We ran r2SCAN meta-GGA on a disordered solid solution of Ti0.25V0.75Au4 (No. 87) and found that its mixing energy per atom (ΔE_mix) is 1.3 meV atom⁻¹, its alloy interaction parameter is 0.034 eV per shared site, its theoretical density is 16.38 g/cm³ and its V/V_Vegard − 1 is -0.1 %. When a disordered solid solution of ZrFe0.25Co0.75Si (No. 62) is calculated with r2SCAN meta-GGA, the mixing energy per atom (ΔE_mix) is 19.4 meV atom⁻¹, the alloy interaction parameter is 0.310 eV per shared site, the net spin moment m_s is 0.25 Bohr magnetons per atom, the theoretical density is 6.60 g/cm³ and the V/V_Vegard − 1 is -0.5 %.